Simulation summary

Q: What does r²SCAN+rVV10 give for SrCaIBr3 (P2_1/c, monoclinic)?
A: The total spin moment is 0.00 μB/formula unit.